Calculated properties

r2SCAN+U run on Cs2VOF4·H2O [C2/c] finished: local magnetic moment on V = 0.74 Bohr magnetons
r2SCAN+rVV10 run on Rb2NaNbSe4 [Fddd] finished: electron effective mass m* = 1.60 m_e